Computed values

compound  space group  method  result
SnSe$_{3}$  P2$_{1}$/m, monoclinic  optB86b-vdW  barrier to sliding 28.27 meV/Å²; barrier to sliding, at the harder gap if there are two 28.27 meV/Å²
NbCrTe$_{5}$  P2$_{1}$/m, monoclinic  r²SCAN+rVV10  barrier to sliding 3.57 meV/Å²; barrier to sliding, at the harder gap if there are two 3.57 meV/Å²
NpI$_{3}$ (neptunium triiodide)  Cmcm, orthorhombic  r²SCAN+rVV10  barrier to sliding 5.00 meV/Å²; barrier to sliding, at the harder gap if there are two 5.00 meV/Å²
BiScTe3  R3m  r²SCAN+D4  barrier to sliding 2.45 meV/Å²
TaS$_{2}$ (tantalum disulfide)  P$\bar{6}$c2, hexagonal  r²SCAN+rVV10  barrier to sliding 0.15 meV/Å²; barrier to sliding, at the harder gap if there are two 0.15 meV/Å²
Mn$_{4}$Co$_{17}$Ag$_{14}$O$_{42}$  P3, trigonal  r²SCAN+U+rVV10  barrier to sliding 0.85 meV/Å²
HfSiTe  P4/nmm  r²SCAN+D4  barrier to sliding 6.39 meV/Å²; barrier to sliding, at the harder gap if there are two 6.39 meV/Å²
CrNiTe$_{2}$  P2$_{1}$/c, monoclinic  r²SCAN+rVV10  barrier to sliding 4.07 meV/Å²; barrier to sliding, at the harder gap if there are two 4.07 meV/Å²